## ZnTiF6·6H2O in R-3
r²SCAN+rVV10 results
field gradient Vzz (Zn): -0.168 ×10²¹ V/m²
field gradient's asymmetry (Zn): 0.00
quadrupole coupling size (Zn): 0.496 MHz
highest NQR line (Zn): 0.149 MHz
field gradient Vzz (Ti): 0.195 ×10²¹ V/m²
field gradient's asymmetry (Ti): 0.00

## Ba3Pt3Ga in C2/m
r²SCAN results
field gradient Vzz (Ga): 6.82 ×10²¹ V/m²
field gradient's asymmetry (Ga): 0.35
quadrupole coupling size (Ga): 28.2 MHz
highest NQR line (Ga): 14.4 MHz

## LaYPd4Al2 in P-6m2
r²SCAN results
field gradient Vzz (Al): 3.51 ×10²¹ V/m²
field gradient's asymmetry (Al): 0.00
quadrupole coupling size (Al): 12.4 MHz
highest NQR line (Al): 3.73 MHz

## BaAg2ZrS4 in I222
r²SCAN+rVV10 results
field gradient Vzz (Zr): 4.71 ×10²¹ V/m²
field gradient's asymmetry (Zr): 0.26
quadrupole coupling size (Zr): 20.1 MHz
highest NQR line (Zr): 5.94 MHz
field gradient Vzz (S): 5.57 ×10²¹ V/m²
field gradient's asymmetry (S): 0.16

## LaMgRh in Pnma
r²SCAN results
field gradient Vzz (La): -3.72 ×10²¹ V/m²
field gradient's asymmetry (La): 0.65
quadrupole coupling size (La): 18.5 MHz
highest NQR line (La): 3.80 MHz
field gradient Vzz (Mg): -0.39 ×10²¹ V/m²
field gradient's asymmetry (Mg): 0.51

## BaCd2O3 in Pmmn
r²SCAN results
field gradient Vzz (Ba): -3.13 ×10²¹ V/m²
field gradient's asymmetry (Ba): 0.28
quadrupole coupling size (Ba): 17.8 MHz
highest NQR line (Ba): 9.04 MHz
field gradient Vzz (Cd): 7.90 ×10²¹ V/m²
field gradient's asymmetry (Cd): 0.61

## SrLa2Mg in Immm
r²SCAN results
field gradient Vzz (Sr): 4.42 ×10²¹ V/m²
field gradient's asymmetry (Sr): 0.59
quadrupole coupling size (Sr): 32.6 MHz
highest NQR line (Sr): 5.28 MHz
field gradient Vzz (La): 12.2 ×10²¹ V/m²
field gradient's asymmetry (La): 0.96

## KNa2CeI6 in R3
r²SCAN+U results
field gradient Vzz (K): 0.33 ×10²¹ V/m²
field gradient's asymmetry (K): 0.00
quadrupole coupling size (K): 0.480 MHz
highest NQR line (K): 0.240 MHz

## Gd3Co2Ge4 in C2/m
r²SCAN results
field gradient Vzz (Co): 4.92 ×10²¹ V/m²
field gradient's asymmetry (Co): 0.99
quadrupole coupling size (Co): 50.0 MHz
highest NQR line (Co): 9.59 MHz

## Ca2Pd5Ga2Al in P4/mbm
r²SCAN results
field gradient Vzz (Ca): 3.56 ×10²¹ V/m²
field gradient's asymmetry (Ca): 0.54
quadrupole coupling size (Ca): 3.52 MHz
highest NQR line (Ca): 0.731 MHz
field gradient Vzz (Al): 0.22 ×10²¹ V/m²
field gradient's asymmetry (Al): 0.00

## RbFeVSe3 in P2_1/m
r²SCAN results
field gradient Vzz (Rb): -4.66 ×10²¹ V/m²
field gradient's asymmetry (Rb): 0.53
quadrupole coupling size (Rb): 15.0 MHz
highest NQR line (Rb): 7.86 MHz
field gradient Vzz (Fe): 2.04 ×10²¹ V/m²
field gradient's asymmetry (Fe): 0.98

## Zr6In2C in P4/mmm
r²SCAN results
field gradient Vzz (In): -0.23 ×10²¹ V/m²
field gradient's asymmetry (In): 0.00
quadrupole coupling size (In): 4.29 MHz
highest NQR line (In): 0.716 MHz
field gradient Vzz (C): 0.23 ×10²¹ V/m²
field gradient's asymmetry (C): 0.00

## ScPt2In2 in Pmmn
r²SCAN results
field gradient Vzz (Sc): -2.02 ×10²¹ V/m²
field gradient's asymmetry (Sc): 0.72
quadrupole coupling size (Sc): 10.7 MHz
highest NQR line (Sc): 2.17 MHz

## Ag2AsPSe4 in P1
r²SCAN+rVV10 results
field gradient Vzz (As): -15.2 ×10²¹ V/m²
field gradient's asymmetry (As): 0.25
quadrupole coupling size (As): 115 MHz
highest NQR line (As): 57.9 MHz
field gradient Vzz (P): -8.89 ×10²¹ V/m²
field gradient's asymmetry (P): 0.18

## La2IrAuC in P4/mmm
r²SCAN results
field gradient Vzz (La): -25.9 ×10²¹ V/m²
field gradient's asymmetry (La): 0.28
quadrupole coupling size (La): 129 MHz
highest NQR line (La): 27.5 MHz
field gradient Vzz (C): -3.86 ×10²¹ V/m²
field gradient's asymmetry (C): 0.00

## Rb2Fe2I7 in Cm
r²SCAN+U+rVV10 results
field gradient Vzz (Rb): 1.91 ×10²¹ V/m²
field gradient's asymmetry (Rb): 0.71
quadrupole coupling size (Rb): 6.17 MHz
highest NQR line (Rb): 3.34 MHz